Calculated properties

LAK run on B2 RuTa finished: conventional cell volume = 32.70 Å³, number of formula units Z = 1